{"formula": "AlAgP2O7", "sg": "P21/c", "xc": "r2SCAN", "hole eff. mass (13° from [10−1]) [mₑ]": 14, "hole eff. mass (3° from [101]) [mₑ]": 37, "hole effective mass along [010] [mₑ]": 44}
{"formula": "Tl2RbCsBr4", "sg": "P2/m", "xc": "r2SCAN+rVV10", "hole eff. mass (4° from [101]) [mₑ]": 1.8, "hole effective mass along [010] [mₑ]": 2.0, "hole eff. mass (3° from [10−1]) [mₑ]": 2.2}
{"formula": "Y2PbO5", "sg": "Pbam", "xc": "r2SCAN", "effective hole mass parallel to a [mₑ]": 2.9, "hole effective mass along [010] [mₑ]": 3.6, "c-axis hole effective mass [mₑ]": 3.7}
{"formula": "Cs2PdAs2", "sg": "Cmcm", "xc": "r2SCAN+rVV10", "c-axis hole effective mass [mₑ]": 0.53, "effective hole mass parallel to a [mₑ]": 4.8, "hole effective mass along [010] [mₑ]": 13}
{"formula": "UTh4O10", "sg": "R-3m", "xc": "r2SCAN+U", "effective mass of holes in the a–b plane [mₑ]": 4.5}
{"formula": "NaAs4O6At", "sg": "P6/mmm", "xc": "r2SCAN+rVV10", "effective mass of holes in the a–b plane [mₑ]": 0.63, "c-axis hole effective mass [mₑ]": 2.3}
{"formula": "C6H14N2O9", "sg": "C2/c", "xc": "r2SCAN+rVV10", "hole effective mass along [010] [mₑ]": 1.9}
{"formula": "NaAgBe2F6", "sg": "C2/c", "xc": "r2SCAN", "hole eff. mass (9° from ab-plane normal) [mₑ]": 22, "hole effective mass mh* at 9° from [100] [mₑ]": 48}
{"formula": "C21H40N8O11", "sg": "P1", "xc": "r2SCAN+rVV10", "effective hole mass parallel to a [mₑ]": 26}
{"formula": "CdIn2Se3S", "sg": "P1", "xc": "r2SCAN+rVV10", "effective hole mass along a direction tilted 11° from the c axis [mₑ]": 0.54, "hole eff. mass (4° from [1−10]) [mₑ]": 0.85, "hole eff. mass (8° from [11−1]) [mₑ]": 2.0}
{"formula": "Bi2PtKCs", "sg": "Pmma", "xc": "r2SCAN+rVV10", "hole effective mass along [010] [mₑ]": 0.083, "c-axis hole effective mass [mₑ]": 1.3, "effective hole mass parallel to a [mₑ]": 1.9}
{"formula": "C2H8N10O2", "sg": "P21/c", "xc": "r2SCAN+rVV10", "hole eff. mass (10° from ab-plane normal) [mₑ]": 3.6, "hole effective mass mh* at 10° from [100] [mₑ]": 5.4}
{"formula": "Li4CoPdO6", "sg": "C2", "xc": "r2SCAN+U", "hole effective mass along [010] [mₑ]": 2.7, "effective hole mass parallel to a [mₑ]": 3.3, "hole effective mass perpendicular to the ab plane [mₑ]": 3.8}
{"formula": "LaCeH2I4", "sg": "P-6m2", "xc": "r2SCAN+rVV10", "effective mass of holes in the a–b plane [mₑ]": 11}
{"formula": "KCr2SnO8", "sg": "P1", "xc": "r2SCAN+U", "hole eff. mass (16° from [111]) [mₑ]": 15, "hole eff. mass (21° from [1−10]) [mₑ]": 20, "hole eff. mass (7° from [01−1]) [mₑ]": 40}
{"formula": "NaSb3F10", "sg": "P63", "xc": "r2SCAN", "effective mass of holes in the a–b plane [mₑ]": 9.7, "c-axis hole effective mass [mₑ]": 4.2}